According to r²SCAN, L11 CuNi has an elastic constant (C11) of 337 GPa, an elastic constant (C12) of 135 GPa, an elastic constant (C13) of 111 GPa, an elastic constant (C33) of 353 GPa, an elastic constant (C44) of 65.1 GPa and an elastic constant (C14) of -35.2 GPa.